First-principles data

crystal & space group & method & remark & result \\
\hline
MgCrF$_5$ & No. 15 & r2SCAN+U & - & shortest Cr–F distance 1.88 Å; shortest Mg–F distance 1.91 Å \\
BeP$_2$(11$\bar{1}$) [C2/c] with a Fe(110) [Im$\bar{3}$m] overlayer & - & r2SCAN+rVV10 & this method failed a lab check: work of separation & work of separation per unit area 2.45 J/m2 \\